[PBE0] ferroelectric orthorhombic hafnium(IV) oxide, Si–Ta defect pair (SiHf–TaHf) (remark: some electrons of Si_Hf–Ta_Hf(-4) may be the host's own; some electrons of Si_Hf–Ta_Hf(-6) may be the host's own; Si_Hf–Ta_Hf(-6) may not be converged; the host may rearrange around Si_Hf–Ta_Hf(-6); the host may rearrange around Si_Hf–Ta_Hf(-4)): charge-state transition level (4-/6-) referenced to the VBM = 6.12 eV
[r²SCAN with HSE06 band edges] Y2ScN3 in #164, vacant N site (VN), Wyckoff position 2d (1/3, 2/3, 0.85) (remark: further charges may be stable; Its formation energy is below zero at every Fermi level, so either the crystal takes up this defect in bulk, or a competing phase that would limit it isn't listed): charge-state transition level (3+/2+) referenced to the VBM = 0.28 eV, charge-state transition level (3+/2+) under the CBM = 0.71 eV
[HSE06] hafnon (hafnium(IV) silicate), substitutional Al on the Si site (AlSi): charge-state transition level (+/0) referenced to the VBM = 0.19 eV, donor ionization energy (+/0) = 7.05 eV, acceptor ionization energy (0/-) = 0.64 eV, charge-state transition level (0/-) under the CBM = 6.60 eV
[DD-RSH-CAM] Al4SnSe7 in #7, substitutional In on the Sn site (InSn): charge-state transition level (+/0) referenced to the VBM = 1.43 eV, donor ionization energy (+/0) = 2.22 eV, acceptor ionization energy (0/-) = 1.53 eV, charge-state transition level (0/-) under the CBM = 2.12 eV
[HSE06] M'-YTaO4 in P2/c, Ta on Y's site: charge-state transition level (2+/+) referenced to the VBM = 3.91 eV, charge-state transition level (2+/+) under the CBM = 1.76 eV, charge-state transition level (+/0) referenced to the VBM = 4.81 eV, donor ionization energy (+/0) = 0.86 eV, acceptor ionization energy (0/-) = 4.93 eV, charge-state transition level (0/-) under the CBM = 0.74 eV
[r²SCAN with HSE06 band edges] Mg2PN3 in Cmc21, Cu on Mg's site: charge-state transition level (+/0) referenced to the VBM = 0.44 eV, donor ionization energy (+/0) = 4.63 eV, acceptor ionization energy (0/-) = 1.79 eV, charge-state transition level (0/-) under the CBM = 3.27 eV
[HSE06] TiGeO4 in #65, substitutional Nd on the Ti site (NdTi) (remark: 4f levels left out): charge-state transition level (+/-) referenced to the VBM = 0.59 eV, charge-state transition level (+/-) under the CBM = 2.31 eV
[r²SCAN+rVV10 with HSE06 band edges] benchrotrene in #11, vacant O site (VO), 4f site at (0.43, 0.06, 0.28): acceptor ionization energy (0/-) = 3.72 eV, charge-state transition level (0/-) under the CBM = 0.45 eV
[r2SCAN] amorphous InGaZnO4, Ru on In's site, mean over sites (remark: the same calculation in HSE06 failed its lab check; a learned potential made the glass): charge-state transition level (3+/2+) referenced to the VBM = -0.36 eV, charge-state transition level (2+/+) referenced to the VBM = 0.76 eV, charge-state transition level (+/0) referenced to the VBM = 1.62 eV, acceptor ionization energy (0/-) = 2.71 eV
[HSE06] Pb2Ti3O8 in C2/m, Pb on Ti's site, site 4h at 0 0.26 0.5: charge-state transition level (0/2-) referenced to the VBM = 1.34 eV, charge-state transition level (0/2-) under the CBM = 1.48 eV
[DD-RSH-CAM] Mg2CdZnSe4 in #121, substitutional Li on the Zn site (LiZn): charge-state transition level (+/-) referenced to the VBM = 0.86 eV, charge-state transition level (+/-) under the CBM = 2.59 eV
[r²SCAN with HSE06 band edges] aluminium orthovanadate in #12, vacant Al site (Va_Al) (remark: further charges may be stable): charge-state transition level (3+/2+) referenced to the VBM = 0.79 eV, charge-state transition level (3+/2+) under the CBM = 3.08 eV, charge-state transition level (2+/+) referenced to the VBM = 1.54 eV, charge-state transition level (2+/+) under the CBM = 2.33 eV, charge-state transition level (+/3-) referenced to the VBM = 1.67 eV, charge-state transition level (+/3-) under the CBM = 2.21 eV